Calculated properties

Li7Sn2 (space group No. 65)
functional: r²SCAN + SOC
remark: The undoped crystal's own electrons and holes change the coefficient by 10 μV/K or more up to 10²⁰ per cm³ at 300 K, up to 10²¹ at 600 K and up to 10²¹ at 900 K, and the second set's often at heavier doping and lower temperature too. Those values, of which some even have their sign reversed, hang on the overlap, and on giving electrons and holes the same relaxation time. r2SCAN can close a real gap. HSE06 gives these bands no gap
intrinsic Seebeck coefficient along the c axis at 300 K: 0 uV/K
intrinsic Seebeck coefficient along the c axis at 600 K: 1 uV/K
intrinsic Seebeck coefficient along the c axis at 900 K: 3 uV/K

LaAl(BO3)2 (space group No. 148), electrons
functional: HSE06 + SOC
Seebeck coefficient at 900 K and a carrier concentration of 1e+18 cm⁻³: -826 uV/K
Seebeck coefficient at 900 K and a carrier concentration of 1e+19 cm⁻³: -628 uV/K
Seebeck coefficient at 900 K and a carrier concentration of 1e+20 cm⁻³: -429 uV/K
Seebeck coefficient at 900 K and a carrier concentration of 1e+21 cm⁻³: -230 uV/K

Nb2ZrGeO8 (space group I-42m)
functional: DFT (PBEsol)
mean atomic volume: 10.4 Å³/atom

Pm-3m HfRu(100) on Fm-3m Cu(100), fit 3
functional: r²SCAN+rVV10
ideal work of separation: 3.62 J/m²
shortest interatomic distance across the interface: 2.55 angstrom
contact potential across the interface: -0.223 eV

Hg8Zn3TiTe12 (space group No. 1)
functional: r²SCAN+rVV10
remark: the magnetic order is undecided
largest local moment: 1.43 Bohr magnetons
volume magnetization μ_0M: 0.00 T
magnetic energy difference ΔE = E_other − E_FM (lowest-energy other order): -2 meV per magnetic atom

Ca3Ag2In9 (space group Immm)
functional: r2SCAN meta-GGA
real part ε_1 of the complex permittivity for 633 nm light: -6.5
imaginary relative permittivity (2nk) at 633 nm: 28

Cs2NaTiCl6 (space group Fm-3m), (110) surface, 7.3 Å film
functional: DFT (PBEsol)
highest spin moment of any atom: 0.813 Bohr magnetons

BiInO3 (space group Pnma), Tl substituting for In, 25% Tl
functional: HSE06 hybrid DFT
calculated widest DOS gap near the Fermi level E_F: 2.973 eV
calculated HOMO-LUMO energy gap ΔE_HL: 2.973 eV

La2SnS5 (space group No. 55), electrons
functional: HSE06 + SOC
Seebeck coefficient at 600 K and a carrier concentration of 1e+18 cm⁻³: -398 uV/K
Seebeck coefficient at 600 K and a carrier concentration of 1e+19 cm⁻³: -216 uV/K
Seebeck coefficient at 600 K and a carrier concentration of 1e+20 cm⁻³: -83 uV/K

Mg8ZnAl2 (space group No. 71)
functional: r2SCAN meta-GGA
C_abs/V of a small sphere in water (400–700 nm): 5.9 μm²/μm³
C_abs/V of a small sphere in water (700–1350 nm): 2.2 μm²/μm³

CuGaAlO4 (space group No. 91)
functional: r²SCAN and HSE06
frequency of the strongest IR mode: 643 1/cm
IR intensity of the most intense mode: 896 km/mol
total integrated IR intensity: 4637 km/mol
highest polar longitudinal optical phonon frequency: 802 1/cm

cubic ZnTe(110)/SiC(110) [F-43m] interface
functional: r²SCAN+rVV10
ideal work of separation: 1.29 J/m²
shortest interatomic distance across the interface: 2.04 angstrom
dipole potential step across the interface: -0.37 eV

lithium oxide (space group No. 225)
functional: r2SCAN meta-GGA
one-dimensional root-mean-square displacement of lithium at 0 K: 7.5 pm
one-dimensional root-mean-square displacement of lithium at 300 K: 9.3 pm
one-dimensional root-mean-square displacement of oxygen at 0 K: 5.4 pm
one-dimensional root-mean-square displacement of oxygen at 300 K: 7.2 pm

V5Pd (space group No. 123), under biaxial strain of -0.8% in the (001) plane
functional: r2SCAN meta-GGA
mean atomic volume: 13.5 Å³/atom

monoclinic double perovskite Sr2NiTeO6, (001) face, half a plane of Ni termination above O
functional: r²SCAN+U
vertical relaxation of surface nickel (negative towards the centre of the slab): -0.57 angstrom

Mg2Ru2O8ClF (space group No. 8)
functional: SevenNet-l3i5 (machine-learned potential)
mean atomic volume: 18.1 Å³/atom

ZrIrBi (space group No. 216)
functional: r2SCAN meta-GGA
net spin moment: 0.00 μB/atom

Ta4Cu2Ni (space group No. 65)
functional: SevenNet-l3i5 (machine-learned potential)
mean atomic volume: 15.2 Å³/atom

Mn5Ni7 (space group Cmmm)
functional: r2SCAN meta-GGA
calculated E_g: 0.00 eV

MgIn2F4 (space group No. 139)
functional: HSE06 hybrid DFT
calculated E_g: 3.38 eV

V3S4 (space group C2/m), (010) surface, 6.4 Å film
functional: r2SCAN meta-GGA
remark: not the ground state
highest spin moment of any atom: 2.335 Bohr magnetons

CsIF2 (space group No. 166)
functional: r2SCAN meta-GGA
remark: doubtful
harmonic mean of the directional hole effective masses: 2.115 m_e

LiZn2AlS4 (space group No. 7)
functional: HISS
calculated HISS band gap: 4.70 eV
calculated excess of the smallest direct bandgap over the fundamental bandgap at the HISS level: 0.00 eV

NiIrCu (space group No. 63)
functional: r2SCAN meta-GGA
calculated E_g: 0.00 eV